Ga2MnI4Br4 (C2/m, no. 12) by r2SCAN+U+rVV10 → sizes of spin moments (with spin-orbit coupling, Mn) 4.55 μB
potassium gold oxide KAu2O4 (I4_1/a, no. 88) by r2SCAN meta-GGA → sizes of spin moments (with spin-orbit coupling, O) 0.16 μB, net spin moment (with spin-orbit coupling) 0.95 μB per formula unit
CuBiTeO6 (Pc, no. 7) by r2SCAN meta-GGA → sizes of spin moments (with spin-orbit coupling, Cu) 0.68 μB
Ce-Ni-Sn compound Ce2Ni2Sn (Immm, no. 71) by r2SCAN meta-GGA → sizes of spin moments (with spin-orbit coupling, Ce) 0.91 μB, sizes of spin moments (with spin-orbit coupling, Ni) 0.16 μB, net spin moment (with spin-orbit coupling) 1.95 μB per formula unit
francium sodium iridium oxide Fr2Na2IrO4 (C2/m, no. 12) by r2SCAN meta-GGA → sizes of spin moments (with spin-orbit coupling, Ir) 1.13 μB, sizes of spin moments (with spin-orbit coupling, O) 0.26 μB
Na3PuI6 (C2) by r2SCAN+rVV10 → sizes of spin moments (with spin-orbit coupling, Pu) 4.76 μB
GeVTe4 (Cmc2_1, no. 36) by r2SCAN+rVV10 → sizes of spin moments (with spin-orbit coupling, V) 1.62 μB
cesium sodium mercury fluoride CsNa2HgF6 (C2/m, no. 12) by r2SCAN meta-GGA → sizes of spin moments (with spin-orbit coupling, Hg) 0.33 μB